Calculated properties

1. O2SnZn in Imma: MACE-MPA-0+D3(BJ) (machine-learned potential) cell volume (Z = 4) 274.7 Å³, volume per atom 17.17 Å³
2. zirconium monosilicide in Cmmm: PET-OMAD-S (machine-learned potential) cell volume (4 atoms) 69.80 Å³
3. BaPdSe3Y in Pnma: r2SCAN+rVV10 cell volume 640.6 Å³, number of formula units Z 4
4. titanium(III) phosphide in P63/mmc: MACE-MPA-0 (machine-learned potential) cell volume (Z = 4) 123.3 Å³
5. ordered Sn2.5Si0.5C in Pm: PET-OMat-S (machine-learned potential) cell volume (8 atoms) 199.8 Å³
6. KS2Sc in P63/mmc: r2SCAN+rVV10 cell volume 181.3 Å³, number of atoms in the cell 8
7. BN3Ni2Sr2 in P4/mmm: DFT-r2SCAN cell volume (8 atoms) 126.4 Å³, volume per atom 15.80 Å³
8. CrUTiO6 in P312: DFT-r2SCAN cell volume (9 atoms) 103.9 Å³
9. AsMo2Si in P-6m2: DFT-PBEsol cell volume (4 atoms) 60.60 Å³
10. CdMg4S6Zn in P2/m: PBEsol+D3(BJ) cell volume 205.8 Å³, number of atoms in the cell 12
11. TiMoCu2 in P-6m2: SevenNet-0 (machine-learned potential) cell volume 56.42 Å³, number of formula units Z 1
12. LiLu3O5 in P-3: DFT-HSE06 cell volume 697.1 Å³, number of atoms in the cell 54
13. magnesium zirconium trioxide in R-3: DFT-r2SCAN cell volume (hexagonal axes, Z = 6) 348.3 Å³
14. MgRhO3 in P21/m: DFT-r2SCAN cell volume (10 atoms) 106.7 Å³
15. Mo2SeTe3 in P3m1: PBE+rVV10L cell volume 145.4 Å³, number of formula units Z 1, volume per atom 24.23 Å³
16. YCuMnGe2 in I-4m2: DFT (LDA) cell volume 160.6 Å³, number of formula units Z 2, volume per atom 16.05 Å³
17. Bi16O56Ti15V in P-1: DFT-r2SCAN cell volume (88 atoms) 1123 Å³
18. Ge2Pd in Pnnm: SG4 cell volume (6 atoms) 102.7 Å³
19. Mn6PdAu2 in Immm: DFT-r2SCAN cell volume (Z = 2) 276.5 Å³, volume per atom 15.36 Å³
20. Cu3Sn in I4/mmm: mBEEF cell volume 110.6 Å³, number of atoms in the cell 8
21. Hf3Si5Ti2Zr2 in C2: DFT-PBEsol cell volume 412.4 Å³, number of atoms in the cell 24, volume per atom 17.18 Å³
22. AgGa5Zn in C2/c: DFT-r2SCAN cell volume 504.3 Å³, number of atoms in the cell 28
23. CoPd5Pt2 in I4/mmm: MACE-MPA-0 (machine-learned potential) cell volume (Z = 2) 240.3 Å³
24. BiF4Fe in P4/nnc: DFT-r2SCAN cell volume (Z = 4) 422.6 Å³, volume per atom 17.61 Å³